Crystal & Theory & Result \\
\hline
Ti$_3$AlN(100)/MgO(100) stack, fit 2 & r2SCAN+rVV10 & shortest interfacial contact distance 2.33 Å; dipole potential step across the interface 2.04 eV \\
PdTe(0001)/LaSeF(0001) stack, fit 4 & r2SCAN+rVV10 & shortest interfacial contact distance 2.51 Å; dipole potential step across the interface -0.0638 eV \\
NbRu(101)/ZrCoBi(110) stack & r2SCAN+rVV10 & shortest interfacial contact distance 2.58 Å; dipole potential step across the interface 1.41 eV \\
Im-3m Cr(110) on F-43m NbFeSb(110) & r2SCAN+rVV10 & shortest interfacial contact distance 2.54 Å; dipole potential step across the interface 0.92 eV \\
Sr(0001)/LiF(100) stack & r2SCAN+rVV10 & shortest interfacial contact distance 3.23 Å; dipole potential step across the interface 1.06 eV \\
MoP(10-11)/CuAlS$_2$(101) stack & r2SCAN+rVV10 & shortest interfacial contact distance 2.22 Å; dipole potential step across the interface -0.41 eV \\
CaGeN$_2$(001)/MgAl$_2$O$_4$(100) stack & r2SCAN+rVV10 & shortest interfacial contact distance 1.85 Å \\
Pm-3n Mo3Ga(111) on P-3m1 HfS2(0001) & r2SCAN+rVV10 & shortest interfacial contact distance 2.43 Å; dipole potential step across the interface -1.14 eV \\
Ir(100)/hexagonal Si$_3$N$_4$(10-10) stack & r2SCAN+rVV10 & shortest interfacial contact distance 2.04 Å; dipole potential step across the interface 0.21 eV \\
RuAl(110)/CsCl(110) stack & r2SCAN+rVV10 & shortest interfacial contact distance 2.63 Å; dipole potential step across the interface 2.72 eV \\
Ta$_2$Se$_3$(10-1)/trigonal La$_2$O$_3$(0001) stack & r2SCAN+rVV10 & shortest interfacial contact distance 1.97 Å; dipole potential step across the interface 1.01 eV \\
Fm-3m LaS(100) on R-3m B6As(10-11) & r2SCAN+rVV10 & shortest interfacial contact distance 2.64 Å; dipole potential step across the interface -3.24 eV \\
LaSeF(10-14)/Ge(100) stack, fit 4 & r2SCAN+rVV10 & shortest interfacial contact distance 2.50 Å; dipole potential step across the interface -1.47 eV \\
BaNbO$_3$(100)/AgIn$_5$Se$_8$(001) stack & r2SCAN+rVV10 & shortest interfacial contact distance 3.20 Å; dipole potential step across the interface -2.40 eV \\
Ti$_5$Si$_4$(100)/NaTmS$_2$(0001) stack & r2SCAN+rVV10 & shortest interfacial contact distance 2.62 Å; dipole potential step across the interface 2.79 eV \\
V$_3$Si(100)/RuTe$_2$(100) stack & r2SCAN+rVV10 & shortest interfacial contact distance 2.59 Å; dipole potential step across the interface -0.75 eV \\
CoPt(100)/cubic ZrO$_2$(110) stack & r2SCAN+rVV10 & shortest interfacial contact distance 1.93 Å; dipole potential step across the interface 1.31 eV \\
NiAl (110) (Pm-3m)/Tl2PtCl6 (110) (Fm-3m) junction & r2SCAN+rVV10 & shortest interfacial contact distance 2.33 Å; dipole potential step across the interface -1.10 eV \\
TiAl$_3$(101)/LiNbO$_2$(0001) stack & r2SCAN+rVV10 & shortest interfacial contact distance 2.80 Å; dipole potential step across the interface 2.90 eV \\
Fm-3m Au(100) on P21/c HfO2(11-1), fit 2 & r2SCAN+rVV10 & shortest interfacial contact distance 2.19 Å; dipole potential step across the interface 0.586 eV \\
P6/mmm ScB2(11-20) on I4/mmm Ba4As2O(001) & r2SCAN+rVV10 & shortest interfacial contact distance 2.19 Å; dipole potential step across the interface 1.80 eV \\
Zr$_5$Ge$_3$(10-10)/LiBr(100) stack & r2SCAN+rVV10 & shortest interfacial contact distance 2.50 Å; dipole potential step across the interface 1.21 eV \\
RuAl(100)/InSe(0001) (P6$_3$/mmc) stack & r2SCAN+rVV10 & shortest interfacial contact distance 2.44 Å; dipole potential step across the interface -0.602 eV \\
InGaP$_2$(100) [zincblende (110)]/V$_2$MoO$_8$(010) stack & r2SCAN+rVV10 & shortest interfacial contact distance 1.63 Å \\
TaP(001)/Pt(111) stack & r2SCAN+rVV10 & shortest interfacial contact distance 2.57 Å; contact potential difference Φ(TaP) − Φ(Pt) -1.33 eV \\
trigonal GeO$_2$(10-10)/InGaO$_3$(0001) stack & r2SCAN+rVV10 & shortest interfacial contact distance 1.73 Å; dipole potential step across the interface 1.89 eV \\
Cu$_2$O(110)/CdZnTe$_2$(001) [zincblende (100)] stack & r2SCAN+rVV10 & shortest interfacial contact distance 1.94 Å \\
Ti$_5$Si$_4$(100)/La$_2$O$_2$S(0001) stack & r2SCAN+rVV10 & shortest interfacial contact distance 1.83 Å; dipole potential step across the interface 1.63 eV \\
LaH$_2$(110)/ZnO(11-20) stack & r2SCAN+rVV10 & shortest interfacial contact distance 1.71 Å; dipole potential step across the interface -2.44 eV \\
I41/amd Zr9S2(101) on P3121 GeO2(10-10) & r2SCAN+rVV10 & shortest interfacial contact distance 2.00 Å; dipole potential step across the interface -2.64 eV \\
TaSi$_2$(10-10)/YGe$_3$(010) stack & r2SCAN+rVV10 & shortest interfacial contact distance 2.41 Å \\
LiTl(100)/InGa$_3$N$_4$(010) [wurtzite (11-20)] stack & r2SCAN+rVV10 & shortest interfacial contact distance 1.88 Å; dipole potential step across the interface -1.50 eV \\